{"formula": "Hf3P5Ti", "sg": "Cm", "xc": "PBEsol", "reflectance at 589 nm [%]": 43.56, "refractive index at 589 nm": 3.282, "extinction coefficient at 589 nm": 2.219, "refractive index at 193 nm": 1.676, "extinction coefficient at 193 nm": 2.248}
{"formula": "BaIn", "sg": "Cmcm", "xc": "r2SCAN", "elastic constant (C44) [GPa]": 18.7, "elastic constant (C55) [GPa]": 22.4, "elastic constant (C66) [GPa]": 11.5}
{"formula": "AsIrNa", "sg": "P4/nmm", "xc": "r2SCAN", "states at the Fermi level [per eV per atom]": 0.64}
{"formula": "Cu3Pt2Sr", "sg": "P6/mmm", "xc": "r2SCAN", "permittivity at 633 nm (ε1)": -4.9, "permittivity at 633 nm (ε2)": 14}
{"formula": "Au3Bi2FrK2", "sg": "R-3m", "xc": "r²SCAN+rVV10", "rms displacement along one axis at 0 K (Fr) [Å]": 0.045, "rms displacement along one axis at 0 K (K) [Å]": 0.068, "rms displacement along one axis at 0 K (Au) [Å]": 0.049, "rms displacement along one axis at 0 K (Bi) [Å]": 0.039}
{"formula": "Ga4Al4Te3SeS4", "sg": "P3m1", "case": "-4.5% uniaxial strain along [11-20]", "xc": "r²SCAN+D3(BJ)", "volume [Å³/atom]": 24.7}
{"formula": "AlBi4Mn4", "sg": "I4/m", "case": "element: Mn", "xc": "r2SCAN", "mean binding energy of Mn in the voids [eV]": -0.30, "swelling on filling with Mn [%]": 29.5, "Mn atoms taken up per formula unit": 4, "energy above rivals once filled with Mn [meV per atom]": 173}
{"formula": "Cu6Ga2Zn", "sg": "C2/m", "xc": "r2SCAN", "remark": "metallic, and in good metals electrons carry most of the heat", "bulk over shear modulus": 3.61, "longitudinal sound speed [km/s]": 4.70, "transverse sound speed [km/s]": 2.12, "mean sound speed [km/s]": 2.39, "Debye temperature [K]": 307, "minimum lattice thermal conductivity [W/(m K)]": 0.93}
{"formula": "BaMg2Ag3", "sg": "Cmcm", "xc": "r2SCAN", "resistivity times mean free path along worst axis [×10⁻¹⁶ Ω m²]": 28.0}
{"formula": "Ca5Zn2In", "sg": "I4/mcm", "case": "(001) surface, ending in half a plane of In over 2 Ca", "xc": "r2SCAN", "work function [eV]": 3.40}
{"formula": "Cs2Pb2Po(CO3)F2", "sg": "P3m1", "xc": "HSE06", "calculated least direct gap [eV]": 1.59}
{"formula": "Hf2Zr2CN3", "sg": "P3m1", "xc": "HSE06", "volume [Å³/atom]": 12.0}
{"formula": "ZnInF6", "sg": "R-3", "case": "-1.2% uniaxial strain along [0001]", "xc": "r2SCAN", "density of states within about 0.2 eV of the Fermi level [states/eV per atom]": 0.944, "energy relative to the unstrained cell [meV/atom]": 0.126, "uniaxial stress, positive in tension [GPa]": -0.510}
{"formula": "stannite-type CoCu2S4Si", "case": "(0 0 1) surface plane, terminated by a half-occupied layer of Cu, with 2 S beneath, from the bulk band edges", "xc": "r2SCAN", "surface ionization energy [eV]": 4.82}
{"formula": "FeO6SbZr", "sg": "P42nm", "case": "(1 1 0) surface plane", "xc": "r²SCAN+U", "surface energy [J/m2]": 1.09}
{"formula": "AlNiSi", "sg": "Pnma", "xc": "r2SCAN", "electrons per atom (filled shells, Ni 3d)": 8.9, "band centre from the Fermi level (filled shells, Ni 3d) [eV]": -2.81, "electrons per atom (filled shells, Al 3p)": 2.2, "band centre from the Fermi level (filled shells, Al 3p) [eV]": -4.23, "electrons per atom (filled shells, Si 3p)": 2.9, "band centre from the Fermi level (filled shells, Si 3p) [eV]": -4.04}
{"formula": "RuPt", "sg": "Pm-3m", "case": "on the lattice of RuAl", "xc": "PBEsol", "remark": "without LO-TO splitting", "top optical phonon [cm-1]": 225}
{"formula": "Cu2Lu3MgRh3", "sg": "Amm2", "case": "-1.6% biaxial strain in the (001) plane", "xc": "r2SCAN", "density of states within about 0.2 eV of the Fermi level [states/eV per atom]": 0.390, "energy relative to the unstrained cell [meV/atom]": 4.752, "mean in-plane stress, positive in tension [GPa]": -2.603}
{"formula": "NaNdSe2", "sg": "R-3m", "case": "free carriers (electrons)", "xc": "HSE06", "Seebeck coefficient at 300 K (doping 1e+18 per cm³) [μV/K]": -514, "Seebeck coefficient at 300 K (doping 1e+19 per cm³) [μV/K]": -317, "Seebeck coefficient at 300 K (doping 1e+20 per cm³) [μV/K]": -139, "Seebeck coefficient at 300 K (doping 1e+21 per cm³) [μV/K]": -37}
{"formula": "F2I2O6Sn", "sg": "P21", "xc": "r²SCAN+rVV10", "bulk modulus [GPa]": 42}
{"formula": "KNb8O14", "sg": "C2/m", "case": "(201) surface", "xc": "the study of adsorption in HSE06 (starting from r²SCAN's structures)", "adsorption energy of CO by HSE06 [eV]": -1.29}
{"formula": "FeSb2", "sg": "Pnnm", "case": "(1 1 0) surface plane, Sb-terminated, with Sb and 2 Fe beneath", "xc": "r2SCAN", "work function [eV]": 4.64}
{"formula": "InxGa1−xP (x = 0.1875)/In0.25Al0.0625Ga0.6875P interface, (001) orientation, at the in-plane lattice constant of GaAs", "xc": "HSE06 + SOC", "electron barrier from the first layer into the second [eV]": 0.037, "hole barrier from the first layer into the second [eV]": 0.056, "calculated first layer's gap [eV]": 1.849, "calculated second layer's gap [eV]": 1.942}
{"formula": "Ga3LaMg9", "sg": "C2/m", "xc": "r2SCAN", "electrons per atom (filled shells, La 5d)": 3.0, "band centre from the Fermi level (filled shells, La 5d) [eV]": -1.57, "electrons per atom (filled shells, La 4f)": 0.1, "band centre from the Fermi level (filled shells, La 4f) [eV]": -1.00, "electrons per atom (filled shells, Ga 4s)": 1.5, "band centre from the Fermi level (filled shells, Ga 4s) [eV]": -6.36}
{"formula": "(UO2)2(C2O4)(OH)2·2H2O", "sg": "P-1", "xc": "HSE06", "calculated band gap [eV]": 4.26}
{"formula": "Hf5Si4V", "sg": "P4/m", "xc": "r2SCAN", "net moment [μB/atom]": 0.00}
{"formula": "CNaO5U", "sg": "Pmn21", "xc": "HSE06", "calculated band gap [eV]": 3.44}
{"formula": "Al5IrPdSr", "sg": "Imm2", "xc": "r2SCAN", "states at Fermi level with spin-orbit coupling [per eV per atom]": 0.40}
{"formula": "H2INa", "sg": "P21/m", "case": "bromine incorporated on the iodine sublattice, 1 in 8", "xc": "optB88-vdW", "calculated widest gap near the Fermi level [eV]": 4.527, "calculated gap between filled and empty levels [eV]": 4.527}
{"formula": "pentlandite-type Co8RhS8", "xc": "r2SCAN", "largest spin moment within a sphere [μB]": 0.43}
{"formula": "melt-quenched amorphous O-Ta (28.6 at.% Ta, balance O)", "case": "interstitial hydrogen atom, mean over sites", "xc": "HSE06", "remark": "this method missed its lab check; a learned potential made the glass; only 6 of 12 sites gave a value", "vertical level above valence band (charge 0 to +1) [eV]": 3.15, "vertical level below conduction band (charge 0 to +1) [eV]": 1.77}
{"formula": "KPrTe2", "sg": "R-3m", "case": "at 300 K", "xc": "r²SCAN+rVV10", "median free path (heat carriers) [nm]": 21, "median speed (heat carriers) [km/s]": 1.4, "median lifetime (heat carriers) [ps]": 13}